compound & space group & method & result \\
\hline
monoclinic YCCl & No. 12 & r²SCAN+rVV10 & unit cell volume 236.9 Å³; number of atoms in the cell 12 \\
orthorhombic BiZnI & No. 63 & r²SCAN+D3(BJ)-ATM & volume of the unit cell (Z = 4) 432.6 Å³; volume per atom 36.05 Å³ \\
tetragonal AlTi₂HfC & No. 123 & r2SCAN meta-GGA & conventional cell volume 77.65 Å³; number of formula units Z 1 \\
monoclinic C₅H₆MnN₂O₆ & No. 14 & r²SCAN+U+rVV10 & volume of the conventional unit cell (Z = 4) 759.2 Å³ \\
monoclinic AlIn₃N₃As & No. 8 & HSE06 hybrid DFT & cell volume 264.2 Å³; number of formula units Z 2; volume per atom 16.51 Å³ \\
NaLaVO4 & Cmcm & r²SCAN+U & volume of the unit cell (28 atoms) 355.3 Å³ \\
cubic Pd₄PtZr & No. 216 & TM & cell volume V (Z = 4) 383.5 Å³ \\
monoclinic MgCaS₂ & No. 10 & r²SCANh & unit cell volume 184.6 Å³; number of atoms in the cell 8 \\
monoclinic TiCr₂Na₂S₆ & No. 12 & r2SCAN meta-GGA & cell volume 424.6 Å³; number of formula units Z 2 \\
rhombohedral PtCo & No. 166 & DFT-LDA & cell volume (hexagonal axes, 6 atoms) 76.51 Å³ \\
Ni2AgAl3 & P4/mmm & DFT (PBEsol) & unit-cell volume (Z = 1) 78.59 Å³ \\
monoclinic Mg₅SrTe₆ & No. 12 & B1WC & cell volume V 654.9 Å³; number of formula units Z 2; volume per atom 27.29 Å³ \\
BeGa3AsTe4 & P1 & r2SCAN meta-GGA & cell volume V 247.5 Å³; number of atoms in the cell 9 \\
orthorhombic FeNb₃Ta₂ & No. 65 & r2SCAN meta-GGA & conventional cell volume 202.2 Å³; number of atoms in the cell 12 \\
AgBiSTe & R3m & PET-OMAD-S (machine-learned potential) & unit cell volume (hexagonal axes, 12 atoms) 293.7 Å³ \\
AgPtPd2 & P4/mmm & r2SCAN meta-GGA & volume of the conventional unit cell (4 atoms) 61.98 Å³; volume per atom 15.50 Å³ \\
rhombohedral Bi₂CaS₃Br₂ & No. 166 & r²SCAN+rVV10 & volume of the unit cell (hexagonal axes, Z = 3) 678.5 Å³ \\
Tl2Hg3Se4 & C2/c & r²SCAN+D4 & unit cell volume 1021 Å³; number of atoms in the cell 36; volume per atom 28.36 Å³ \\
monoclinic Ta₂FeS₆ & No. 8 & rVV10 & cell volume (18 atoms) 338.6 Å³ \\
monoclinic YBaK₂Se₃I & No. 11 & r2SCAN meta-GGA & cell volume 553.0 Å³; number of atoms in the cell 16 \\
monoclinic Ti₁₀ScCuO₂₂ & No. 12 & r²SCAN+U & unit-cell volume (136 atoms) 1560 Å³ \\
cubic GaAuHf & No. 216 & DFT (PBEsol) & unit cell volume 237.3 Å³; number of formula units Z 4 \\
tetragonal HgK₂SiTe₄ & No. 121 & HSE06 hybrid DFT & cell volume V (16 atoms) 545.9 Å³ \\
GaAlP2 & Pmn21 & DFT (PBEsol) & volume of the unit cell (8 atoms) 162.3 Å³ \\
monoclinic GaIn₂As₃ & No. 8 & PBE+D3 & unit-cell volume 654.4 Å³; number of atoms in the cell 24; volume per atom 27.27 Å³ \\
trigonal GaIn₂Sb₃ & No. 156 & DFT (PBE) & cell volume (Z = 1) 206.2 Å³; volume per atom 34.36 Å³ \\
orthorhombic Cr₂TiMo₃V₆ & No. 71 & r2SCAN meta-GGA & unit cell volume (Z = 2) 329.0 Å³ \\
tetragonal Na₂K₂OSe & No. 99 & PET-OMat-S (machine-learned potential) & unit cell volume 141.0 Å³; number of atoms in the cell 6 \\
tetragonal ZnCd₂S₂Se & No. 119 & WC & cell volume V (12 atoms) 284.9 Å³; volume per atom 23.74 Å³ \\
orthorhombic Pt₃Rh₆TaTi₂ & No. 25 & PET-OMat-S (machine-learned potential) & volume of the unit cell (Z = 1) 176.9 Å³ \\
tetragonal Ti₆HfN₇ & No. 139 & r2SCAN meta-GGA & unit cell volume 276.6 Å³; number of formula units Z 2 \\
Ca2ZnN2 & I4/mmm & DFT (PBEsol) & conventional cell volume 157.1 Å³; number of formula units Z 2 \\